Crystal	Space group	Theory	Reflectivity for light of wavelength 450 nm [%]	Reflectivity for light of wavelength 550 nm [%]	Reflectivity for light of wavelength 633 nm [%]	Reflectivity for light of wavelength 650 nm [%]
YRh2Ge2	P4/nmm	r2SCAN	46	47	58	57
Ca2RhSi2	C2/m	r2SCAN	43	45	45	45
BaCaZn2	Amm2	r2SCAN	46	59	59	61
Ba2MgAg7	P-4m2	r2SCAN	67	66	69	69
SrLa5Al3	P63/mcm	r2SCAN	61	58	63	63
La3Mg2Pd4	C2/m	r2SCAN	41	51	58	58
Ca4Pd2AgAu	R-3m	r2SCAN	47	70	74	74
Mg5Ag2In	I4/mcm	r2SCAN	85	85	85	84
LaYRu4P4	P4/mmm	r2SCAN	44	44	41	42
LaPd5P2	Immm	r2SCAN	44	42	48	48
Ca5Zn4Al	P4/mmm	r2SCAN	59	53	48	48
YPd5P	P4/mmm	r2SCAN	52	60	57	56
α-Na2MgPb	-	r2SCAN	47	56	54	53
SrAu2ZnGe	Imm2	r2SCAN	62	65	59	58
Ta5Ga13	Cmmm	r2SCAN	52	49	49	49
Mo2Ga2Al7	C2/m	r2SCAN	50	51	48	49
Ta2Nb4W	P-1	r2SCAN	53	52	54	54
TaAu3	P4/mmm	r2SCAN	41	57	63	64
Ba2Au7Bi	P-4m2	r2SCAN	44	51	57	59
SrRh2InGe	P4/nmm	r2SCAN	52	54	60	61
Ca3Au2Al4	C2/m	r2SCAN	56	60	63	63
Ir8Pd	I4/mmm	r2SCAN	75	75	77	77
CaLaNiZn	Amm2	r2SCAN	54	58	60	59
CeCrGe3	P63/mmc	r2SCAN	52	53	55	55